First-principles data

With r2SCAN+rVV10, we obtain for trigonal Cu₂Be₁₃Te₁₄ (P3m1) a net magnetic moment of 0.00 μB per formula unit.
Calculations on cubic MnS (Fm3̄m) with HSE03 (remark: not the ground state) yield a net moment per formula unit of 4.95 μB.